Calculated properties

Cs2NaBP2 (Immm, No. 71) by DFT-r2SCAN => unit cell volume 398.6 Å³, number of atoms in the cell 12
SnNF (F-43m, No. 216) by PBE+U => unit-cell volume (12 atoms) 148.5 Å³